Computed values

r2SCAN meta-GGA gives Pt5 Si3 Sr1 in #63 a density of states at the Fermi level with spin-orbit coupling of 0.34 per eV per atom.